With r2SCAN, we obtain for V5W3 (Cmmm) a hyperbolic spectral bandwidth Δ(ħω) of 0.00 eV and an average interband ε₂ between 800 and 2500 nm of 25.

With r2SCAN, we obtain for LaMgSi3 (Cmcm) a hyperbolic spectral bandwidth Δ(ħω) of 0.00 eV and an average interband ε₂ between 800 and 2500 nm of 43.

With r2SCAN, we obtain for NiCu3Ga (Cmcm) a hyperbolic spectral bandwidth Δ(ħω) of 0.00 eV and an average interband ε₂ between 800 and 2500 nm of 34.

Calculations on LaY4Al5 (P4/mmm) with r2SCAN yield a hyperbolic spectral bandwidth Δ(ħω) of 0.00 eV and an average interband ε₂ between 800 and 2500 nm of 26.